Calculated properties

With r²SCAN, we obtain for ordered PbZr₀.₅Ti₀.₅O₃ [R3m] a unit cell volume (hexagonal axes, 30 atoms) of 405.7 Å³.
With r2SCAN+D3(BJ), we obtain for InGaSeTe [R3m] a volume of the unit cell (hexagonal axes, 12 atoms) of 359.2 Å³.
Calculations on W₃Ti₂C₂N₃ [P6̄m2] with LDA yield a volume of the conventional unit cell (Z = 1) of 99.02 Å³.
Calculations on CuPt-ordered InAlP2 [R3m] with GGA-PBEsol yield a unit-cell volume (hexagonal axes) of 273.7 Å³ and a number of atoms in the cell of 12.
Calculations on Au₂Ag₂La [I4/mmm] with r²SCAN yield a unit cell volume of 221.3 Å³ and a number of atoms in the cell of 10.
With r2SCAN+rVV10, we obtain for MgBa₂H₆ [P6₃mc] a unit cell volume of 253.6 Å³, a number of formula units Z of 2 and a volume per atom of 14.09 Å³.
Calculations on SnMoZr₂Te₈ [P2/m] with MACE-MPA-0 (machine-learned potential) (remark: doubtful: it relaxed to a cell whose proportions differ from the given one's by over 8%) yield a cell volume of 391.5 Å³ and a number of formula units Z of 1.
With r2SCAN+rVV10, we obtain for barium thiosilicate [P2₁/c] a unit cell volume (Z = 4) of 744.2 Å³.
With MACE-MPA-0 (machine-learned potential), we obtain for GaAuCa₄ [P4/mmm] a unit cell volume (6 atoms) of 182.1 Å³ and a volume per atom of 30.35 Å³.
With HSE06, we obtain for InY₂RbS₄ [P6̄m2] a unit cell volume (8 atoms) of 212.4 Å³.
Calculations on BiFe₂LaO₆ [R3̄] with r²SCAN (remark: not the ground state) yield a cell volume (hexagonal axes) of 449.5 Å³ and a number of atoms in the cell of 30.
With r²SCAN, we obtain for AlNiTi [Cmcm] a unit-cell volume (24 atoms) of 331.0 Å³ and a volume per atom of 13.79 Å³.
Calculations on NiBaTe₂O₈ [R3̄] with GGA-PBEsol yield a unit-cell volume (hexagonal axes) of 508.4 Å³ and a number of formula units Z of 3.
With r²SCAN, we obtain for CuMnO(SO4) [C2/m] a unit cell volume of 411.5 Å³ and a number of formula units Z of 4.
With optB88-vdW, we obtain for Zr₅S₂Se₈ [P3̄m1] a conventional cell volume of 381.9 Å³, a number of formula units Z of 1 and a volume per atom of 25.46 Å³.
Calculations on ordered K₀.₅Li₀.₅AuS [Amm2] with r2SCAN+D3(BJ)-ATM yield a unit cell volume of 287.6 Å³, a number of atoms in the cell of 12 and a volume per atom of 23.97 Å³.
With mBEEF, we obtain for Rb2NaFeBr6 [Fm-3m] (remark: not the ground state) a conventional cell volume (40 atoms) of 1286 Å³ and a volume per atom of 32.16 Å³.
Calculations on Zr₈Ba₇CsO₂₄ [Pm3̄m] with r²SCAN yield a cell volume (40 atoms) of 598.8 Å³.
With PET-OMAD-S (machine-learned potential), we obtain for Ta8AlGaGe2 [P422] a unit cell volume (12 atoms) of 198.7 Å³.
Calculations on AgYSrSe₃ [Cmcm] with GGA-PBEsol yield a volume of the conventional unit cell of 591.9 Å³ and a number of atoms in the cell of 24.
With r²SCAN, we obtain for Zn₉Ni₂Sc₃ [Immm] a volume of the unit cell (Z = 2) of 427.6 Å³ and a volume per atom of 15.27 Å³.
Calculations on ordered HfTiCdAl₀.₅Ga₀.₅ [Pmm2] with r²SCAN yield a volume of the conventional unit cell (16 atoms) of 292.5 Å³.
Calculations on NbZrF₆ [Fm3̄m] with SevenNet-0 (machine-learned potential) yield a unit cell volume of 613.2 Å³, a number of atoms in the cell of 32 and a volume per atom of 19.16 Å³.
With PET-OMat-S (machine-learned potential), we obtain for Al₂Ga₄PSb₄As [P1] a volume of the unit cell of 327.5 Å³ and a number of formula units Z of 1.
With r²SCAN, we obtain for Ir4Ni2Pd3 [Immm] a unit-cell volume of 246.0 Å³ and a number of atoms in the cell of 18.
Calculations on silver ferrite [Cmcm] with SevenNet-0 (machine-learned potential) (remark: doubtful) yield a cell volume V (Z = 4) of 206.7 Å³ and a volume per atom of 12.92 Å³.
With r2SCAN+rVV10, we obtain for Ba₂RbPCl₂ [P3̄m1] a cell volume V (6 atoms) of 209.3 Å³.
Calculations on Ga₃CuBa [I4mm] with PET-OMat-S (machine-learned potential) yield a cell volume V of 219.8 Å³ and a number of atoms in the cell of 10.
With r2SCAN+rVV10, we obtain for C₁₁H₈N₂ [P1̄] a unit-cell volume of 414.1 Å³ and a number of atoms in the cell of 42.
Calculations on MoNb₃W₄ [Cm] with r2SCAN+D3(BJ) yield a volume of the unit cell of 260.7 Å³ and a number of formula units Z of 2.
Calculations on 19H-silicon carbide with CHGNet 0.3.0+D3(BJ) (machine-learned potential) yield a unit cell volume (38 atoms) of 389.9 Å³.
Calculations on Sn4PbGeSi2 [I-4] with r²SCAN yield a unit-cell volume of 480.8 Å³ and a number of atoms in the cell of 16.